{"compound": "SrYSi4N7", "space_group": "P63mc", "method": "DFT-r2SCAN", "average high-frequency dielectric constant ε∞": 4.71}
{"compound": "intermetallic La3Au3Bi4", "space_group": "I-43d", "method": "r2SCAN+rVV10 and r2SCAN", "average high-frequency dielectric constant ε∞": 28.42}
{"compound": "beta-gallium telluride", "method": "DFT-r2SCAN", "average high-frequency dielectric constant ε∞": 8.40, "average total dielectric constant (electronic + ionic)": 10.1, "average polar optical phonon energy ħω_po [meV]": 25, "⟨ħω_ph⟩ [meV]": 17, "measured": "GaTe (C2/m): electronic permittivity 6.2, static permittivity 10.6 (in the basal plane)"}
{"compound": "silica (SiO2)", "space_group": "P6222", "method": "DFT-r2SCAN", "average high-frequency dielectric constant ε∞": 2.27, "measured": "SiO2 (amorphous): electronic permittivity 2.13"}
{"compound": "Ag2MgSnSe4 (silver magnesium tin selenide)", "space_group": "I-42m", "method": "r2SCAN+rVV10 and r2SCAN", "average high-frequency dielectric constant ε∞": 7.60}
{"compound": "SrInAlF6 (strontium indium aluminum fluoride)", "space_group": "P312", "method": "DFT-r2SCAN", "average high-frequency dielectric constant ε∞": 2.32}